Simulation summary

Crystal  Symmetry  System  Functional  Remark  Result
a-O₆₆.₆₇Si₃₃.₃₃  -  niobium substitutional on silicon, site-averaged, EF at the VBM, referenced to bcc Nb and elemental Si  r²SCAN  the same calculation in HSE06 failed its lab check; a learned potential made the glass  formation energy of the +1 charge state -1.07 eV; formation energy of the 0 charge state 2.35 eV; formation energy of the -1 charge state 7.77 eV
triclinic Na₄Ge₂Se₅  P1̄  -  r²SCAN+rVV10  -  net spin moment 0.00 μ_B/atom
monoclinic AsTeSe₃  P2₁/m  p-type conduction  r²SCAN with spin–orbit coupling  The undoped crystal's own electrons and holes change the coefficient by 10 μV/K or more up to 10²¹ per cm³ at 300 K, up to 10²¹ at 600 K and up to 10²¹ at 900 K, and the second set's often at heavier doping and lower temperature too. Those values, of which some even have their sign reversed, hang on the overlap, and on giving electrons and holes the same relaxation time. r2SCAN can close a real gap. HSE06 gives these bands no gap  Seebeck coefficient α for a doping density of 1e+18/cm³ at 600 K 1 uV/K; Seebeck coefficient α for a doping density of 1e+19/cm³ at 600 K 1 uV/K; Seebeck coefficient α for a doping density of 1e+20/cm³ at 600 K 1 uV/K; Seebeck coefficient α for a doping density of 1e+21/cm³ at 600 K -1 uV/K
tetragonal Ni₁₂Sn₃Sb  P4/mmm  -  AM05  doubtful: it includes the strain energy of another functional's geometry  E_form -0.25 eV atom⁻¹
monoclinic LaP₅(010) slab  P2₁/m  terminated by 2 P over P  r²SCAN  -  tensile surface stress τ averaged over in-plane directions 0.3 N/m
AuAlS2  R-3m  -  r²SCAN  -  volume 19.3 Å3/atom
monoclinic GaIrV₂O₈(201) slab  C2/m  on: cation  r²SCAN+U  -  adsorption energy of H₂O at a cation site -0.89 eV; adsorption energy of NH₃ at a cation site -1.30 eV; adsorption energy difference (H₂O minus NH₃) at a metal or metalloid cation site 0.41 eV
orthorhombic Pd₈CuSi₂  Immm  -  r²SCAN  -  average Bader volume of Pd 15.6 Å³; average Bader volume of Cu 11.2 Å³; average Bader volume of Si 10.8 Å³
rhombohedral Mg₆SeTe₅  R3  under biaxial strain of +1% in the (101̄0) plane  PET-OMat-S (machine-learned potential)  -  E_strained − E_unstrained 1.222 meV/atom; average in-plane normal stress (+ tensile, − compressive) 0.577 GPa
monoclinic CrClBr₂  C2/m  -  r²SCAN+rVV10  -  net spin moment 0.75 μ_B/atom
monoclinic Zn₃Se₂S  Cc  sulfur-on-zinc antisite defect, on the 4a site, fractional coordinates 0.02, 0.42, 0.01  r²SCAN with HSE06 band edges  -  transition level ε(1-/2-) measured from the VBM 1.85 eV; transition level ε(1-/2-) measured down from the CBM 0.82 eV
K2Zn3(SeO3)4  C2/c  -  HSE06  -  calculated minimum direct band gap 5.68 eV; calculated energy gap including spin-orbit interaction 5.68 eV
tetragonal SrHfN₂  P4/nmm  -  r²SCAN  -  bulk modulus 122 GPa
monoclinic KCuTiBr₆  C2  -  r²SCAN+rVV10  -  volume 30.4 Å3/atom
orthorhombic CaLaCuSi₃  Fmmm  -  r²SCAN  -  nearest-neighbour Cu–Si distance 2.29 angstrom; nearest-neighbour Ca–Si distance 3.20 angstrom; nearest-neighbour La–Si distance 3.21 angstrom
Sc2Hf3N4  P-3m1  -  isotropic Eliashberg theory in r²SCAN  -  superconducting transition temperature from isotropic Eliashberg theory 1.1 K
Si  -  phosphorus at a substitutional site next to aluminum at a substitutional site  r²SCAN  -  relative energy of the most stable configuration found at 3.85 Å separation (q = 0, closest pair set to zero) 0.54 eV; relative energy of the most stable configuration found at 4.52 Å separation (q = 0, closest pair set to zero) 0.62 eV; relative energy of the most stable configuration found at 5.45 Å separation (q = 0, closest pair set to zero) 0.65 eV
trigonal Ga₅AlP₄As₂  P3m1  uniaxial [112̄0] strain of +2%  PBEsol  -  E_strained − E_unstrained 2.980 meV/atom; uniaxial stress (+ tensile, − compressive) 2.217 GPa
triclinic C₈H₈Cl₂CuNO₂  P1̄  -  r²SCAN+rVV10  -  me* 5.70 m0
Na2BaS2  P-3m1  -  r²SCAN+rVV10  -  in-plane (ab) electron effective mass 0.54 m0; c-axis electron effective mass 1.5 m0
cubic LiTaIrAl  F4̄3m  -  PBEsol  without LO-TO splitting  ω_max(Γ) 457 1/cm
monoclinic Sc₅TiN₆  C2/m  -  r²SCAN  -  crystallographic density Dx 4.50 g/cm3; decomposition energy ΔEd (compound minus competing phases) -3 meV/atom; E_coh 6.61 eV atom⁻¹; electronic density of states at the Fermi level N(EF) 0.14 per eV per atom
Fm-3m Ir(100) on Fm-3m SnF3(100)  -  -  r²SCAN+rVV10 with HSE06 band edges  this method failed a lab check: a barrier's change between two metals on one substrate  electron barrier height 2.88 eV; hole barrier height 1.10 eV
tetragonal Na₅TbMo₄O₁₆  I4₁/a  -  r²SCAN  -  density-of-states mass of conduction electrons 4.2 m0; effective conduction band density of states (300 K) 2.2e+20 cm^-3; energy distance from the lowest conduction band to the next 0.02 eV; hole effective mass 12 m0; m*_DOS,h 13 m0; effective density of states in the valence band at 300 K 1.1e+21 cm^-3